cesium strontium iron arsenide (CsSrFe₄As₄) (space group C2/m); PBE (remark: another spin order may be lower); total spin moment per formula unit 1.75 μB